First-principles data

crystal  symmetry  theory  result
Cl2 Cr1 F4 Fe1  P4_2nm  r²SCAN+U  volume of the conventional unit cell (Z = 2) 234.1 Å³
ordered GaSe0.5S0.5  P3m1  rev-vdW-DF2  unit-cell volume (8 atoms) 189.0 Å³; volume per atom 23.62 Å³
LiAgSnNi3O8  R3m  DFT (PBEsol)  conventional cell volume (hexagonal axes, Z = 3) 448.8 Å³
CuZnO(AsO4)  Pnnm  r2SCAN meta-GGA  unit-cell volume 425.6 Å³; number of formula units Z 4